DFT results

r2SCAN run on BP, doped with 10^19.6 cm⁻³ Be, grown at 1100 °C with anion share 0.5 and 10^−1 bar of hydrogen, annealed at 700 °C finished: log10 of the holes per cm³ = 19.60, acceptor level = 0.0727 eV, log10 of the solubility per cm³ = 19.13, supersaturation = 0.247 eV
HSE06+TS (on r2SCAN+rVV10's structures) run on rhombohedral WPo3O9 (space group R-3, rhombohedral), scheme: MBD-FI, parts: layers finished: exfoliation energy in HSE06+TS = 50.5 meV/Å²
r²SCAN run on tetragonal MgTiH4 (space group P4/mmm, tetragonal) finished: density = 2.64 g/cm³, energy above competing phases = 44 meV/atom, cohesive energy = 2.98 eV/atom
PBEsol run on ceria (CeO2), under biaxial strain of +1% in the (001) plane finished: lowest optical phonon at the zone centre (negative if imaginary) = 268.0 cm⁻¹
WC run on rocksalt yttrium nitride (space group Fm-3m, cubic) (remark: doubtful: the gap is so narrow that the bands may be crossed or inverted) finished: calculated band gap = 0.1 eV [lab value: band gap = 1.5 eV]
HSEsol run on Cs3Sn2Br7 (space group I4/mmm) finished: calculated least direct gap = 1.16 eV, density = 4.09 g/cm³, energy above competing phases = 7 meV/atom
phonons alone in PBEsol, at 300 K run on RuO2 (space group P42/mnm) finished: mean free path of electrons at 300 K = 4.3 nm
HSE06 run on Cs2PbSn (space group C2/c) finished: calculated least direct gap = 1.38 eV
LDA run on half-Heusler MgCuBi (space group F-43m) finished: lowest optical phonon at the zone centre (negative if imaginary) = 148.4 cm⁻¹
r2SCAN+rVV10 run on C11b tungsten disilicide finished: magnetic moment = 0.0 μB/atom
HSEsol run on monoclinic Ag2SiSe3 (space group Cc, monoclinic) finished: calculated band gap = 2.0 eV
PBEsol run on KTaO3 (space group Pm-3m) (remark: doubtful) finished: hole mass (harmonic mean over directions) = 1.426 m_e